## Pd2P (Cmc21)
PET-MAD-S 1.6 (machine-learned potential) results
volume of the unit cell (Z = 8): 350.9 Å³

## tetragonal SrRuSi (No. 129)
r²SCAN+rVV10 results
volume of the unit cell: 137.9 Å³
number of formula units Z: 2

## orthorhombic titanium monosilicide (No. 65)
PBEsol results
volume of the unit cell (4 atoms): 56.49 Å³

## hexagonal W5RuN6 (No. 187)
HSE06 results
volume of the unit cell (12 atoms): 120.8 Å³